Simulation summary

Q: What does r²SCAN+rVV10 give for Bi₂SnIn₆ (C2/m)?
A: The orbital-resolved DOS at E_F for In 5s (eV⁻¹ per In atom) is 0.10, the orbital-resolved DOS at E_F for In 5p (eV⁻¹ per In atom) is 0.30, the orbital-resolved DOS at E_F for Sn 5s (eV⁻¹ per Sn atom) is 0.050, the orbital-resolved DOS at E_F for Sn 5p (eV⁻¹ per Sn atom) is 0.55, the orbital-resolved DOS at E_F for Bi 6s (eV⁻¹ per Bi atom) is 0.045 and the orbital-resolved DOS at E_F for Bi 6p (eV⁻¹ per Bi atom) is 0.40.

Task: estimate the r²SCAN+rVV10 result for AuSn₄(110)/hexagonal CdSe(101̄0) (remark: this method failed a lab check: work of separation).
Answer: work of separation 0.58 J/m^2

Q: What does DFT-r2SCAN give for GaScLa (P4/nmm)?
A: The g(E_F) is 0.36 per eV per atom.

Task: estimate the r²SCAN with HSE06 band edges result for Sb₃W on an a-HfSiO₄ substrate (remark: a learned potential made the glass; doubtful).
Answer: Φ_Bp 4.12 eV

Task: estimate the MACE-MPA-0 (machine-learned potential) result for ordered AlAs₀.₅Sb₀.₅ (R3m) (+3% uniaxial strain along [0001]).
Answer: volume per atom 27 Å³ per atom

Task: estimate the DFT-HSE06 result for Fe₄Ag₃CaO₁₂ (Im3̄).
Answer: size of the largest magnetic moment inside any iron atomic sphere 3.90 Bohr magnetons

Q: What does DFT-PBEsol give for TiTa₅C₃ (P3m1)?
A: The wavenumber of the lowest-lying optical phonon at the Brillouin zone centre (negative if imaginary) is -26.95 cm-1.

Task: estimate the DFT-r2SCAN result for the (110) surface of Sr₅Si₂N₆ (C2/c) (terminated by N over Sr).
Answer: surface formation energy 1.0 J/m^2